TiMn$_2$ Laves phase by DFT-LDA => unit cell volume (12 atoms) 142.0 Å³
monoclinic B$_5$N$_2$Sb$_2$As [No. 5] by DFT (PBEsol) => unit cell volume 229.4 Å³, number of atoms in the cell 20